CaNb₄O₈ (Cm) by r²SCAN → unit cell volume (Z = 6) 960.2 Å³
MgSn₂O₄ (Imma) by LDA → unit cell volume 375.4 Å³, number of atoms in the cell 28, volume per atom 13.41 Å³
BaAu2 (P6/mmm) by optB88-vdW → conventional cell volume 85.12 Å³, number of formula units Z 1
Zr₂Mo₃Mn (R3̄m) by r²SCAN → cell volume V (hexagonal axes, 18 atoms) 319.0 Å³